* monoclinic ZrO2 (P21/c), Mg on Zr's site: HSE06 (remark: the host may rearrange around Mg_Zr(+2)) defect magnetic moment μ in the q = +2 state 2 μ_B
* beta-Si3N4 (P63/m), P on Si's site next to a vacancy of N: HSE06 (remark: P_Si–v_N can rearrange into a lower defect) defect magnetic moment μ in the q = +2 state 0 μ_B, defect magnetic moment μ in the q = 0 state 0 μ_B, defect magnetic moment μ in the q = -3 state 1 μ_B
* InP, substitutional sulfur on the phosphorus site: HSE06 defect magnetic moment μ in the q = +1 state 0 μ_B
* GaN, complex of substitutional zinc on the gallium site and a gallium vacancy: HSE06 (remark: Zn_Ga–v_Ga(+1) can rearrange into a lower defect; the host may rearrange around Zn_Ga–v_Ga(+1); Zn_Ga–v_Ga can rearrange into a lower defect) defect magnetic moment μ in the q = +1 state 1 μ_B
* baddeleyite-type HfO₂, complex of substitutional silicon on the hafnium site and substitutional strontium on the hafnium site: HSE06 (remark: the host may rearrange around Si_Hf–Sr_Hf(+1); a lower state of Si_Hf–Sr_Hf(+1) may be missing) defect magnetic moment μ in the q = +1 state 1 μ_B
* monoclinic ZnGaInO₄ (P2/m), complex of substitutional nitrogen on the oxygen site and an oxygen vacancy, ordered alloy structure: HSE06 (remark: N_O–v_O(+6) may not be converged) defect magnetic moment μ in the q = +6 state 1 μ_B
* corundum (Al₂O₃), complex of substitutional calcium on the aluminum site and substitutional chlorine on the oxygen site: HSE06 defect magnetic moment μ in the q = +2 state 2 μ_B, defect magnetic moment μ in the q = +1 state 1 μ_B, defect magnetic moment μ in the q = 0 state 0 μ_B
* MgO, complex of substitutional fluorine on the oxygen site and an oxygen vacancy: HSE06 defect magnetic moment μ in the q = +3 state 0 μ_B, defect magnetic moment μ in the q = +2 state 1 μ_B, defect magnetic moment μ in the q = +1 state 0 μ_B
* monoclinic Ga₂O₃, complex of substitutional beryllium on the gallium site and an interstitial hydrogen atom: HSE06 defect magnetic moment μ in the q = +1 state 1 μ_B, defect magnetic moment μ in the q = 0 state 0 μ_B
* 4H-SiC (P6₃mc), complex of substitutional arsenic on the silicon site and an interstitial nitrogen atom: HSE06 defect magnetic moment μ in the q = +2 state 0 μ_B, defect magnetic moment μ in the q = +1 state 1 μ_B, defect magnetic moment μ in the q = 0 state 0 μ_B
* CaF2 (Fm-3m), Na on Ca's site next to a vacancy of Ca: HSE06 (remark: the host may rearrange around Na_Ca–v_Ca(-1)) defect magnetic moment μ in the q = -1 state 0 μ_B
* sinoite (Si₂N₂O), complex of substitutional aluminum on the silicon site and a nitrogen vacancy: HSE06 (remark: Al_Si–v_N(+2) can rearrange into a lower defect; Al_Si–v_N can rearrange into a lower defect) defect magnetic moment μ in the q = +2 state 0 μ_B
* tetragonal HfSiO₄ (I4₁/amd), complex of a silicon vacancy and an interstitial hydrogen atom: HSE06 (remark: the host may rearrange around v_Si–H_i(0)) defect magnetic moment μ in the q = 0 state 1 μ_B
* low quartz (SiO₂), complex of substitutional carbon on the oxygen site and substitutional carbon on the oxygen site: HSE06 (remark: the host may rearrange around C_O–C_O(+2)) defect magnetic moment μ in the q = +2 state 0 μ_B
* 2H-MoS₂ (P6₃/mmc), complex of a molybdenum vacancy and a sulfur vacancy: HSE06 (remark: a lower state of v_Mo–v_S(-1) may be missing) defect magnetic moment μ in the q = -1 state 1 μ_B
* α-quartz GeO2 (P3121), Hf on Ge's site next to Y on Ge's site: HSE06 (remark: Hf_Ge–Y_Ge(-1) is lower with its parts further apart) defect magnetic moment μ in the q = -1 state 0 μ_B
* Si, complex of platinum at a substitutional site and zinc at a substitutional site: HSE06 defect magnetic moment μ in the q = 0 state 0 μ_B, defect magnetic moment μ in the q = -1 state 1 μ_B
* AlAs, complex of substitutional oxygen on the arsenic site and an arsenic vacancy: HSE06 (remark: the host may rearrange around O_As–v_As(+2); O_As–v_As can rearrange into a lower defect) defect magnetic moment μ in the q = +2 state 0 μ_B
* rutile SnO₂, substitutional antimony on the tin site: HSE06 defect magnetic moment μ in the q = +1 state 0 μ_B
* AlN, complex of substitutional boron on the aluminum site and substitutional hafnium on the aluminum site: HSE06 defect magnetic moment μ in the q = +2 state 1 μ_B, defect magnetic moment μ in the q = +1 state 0 μ_B, defect magnetic moment μ in the q = 0 state 1 μ_B
* ZrHfO₄ (Pc), complex of substitutional silicon on the hafnium site and substitutional tantalum on the hafnium site, ordered alloy structure: HSE06 defect magnetic moment μ in the q = +2 state 1 μ_B, defect magnetic moment μ in the q = +1 state 0 μ_B, defect magnetic moment μ in the q = -1 state 0 μ_B
* alpha-SnO, complex of an oxygen vacancy and an oxygen vacancy: HSE06 defect magnetic moment μ in the q = +2 state 0 μ_B, defect magnetic moment μ in the q = 0 state 0 μ_B
* diamond-cubic Ge (Fd-3m), Al on Ge's site next to Si on Ge's site: HSE06 defect magnetic moment μ in the q = -1 state 0 μ_B